First-principles data

NaAu (space group Fm-3m, no. 225)
functional: r²SCANh
formation energy: -0.1 eV per atom

MgTl2P2 (space group P63/mmc, no. 194)
functional: PBEsol+D3(BJ)
formation energy: -0.1 eV per atom

NaAgSnSe3 (space group P21/m, no. 11)
functional: r²SCAN+rVV10
formation energy: -0.6 eV per atom

RbPb2LaCl8 (space group Pmmm, no. 47)
functional: r²SCAN+rVV10
formation energy: -2.0 eV per atom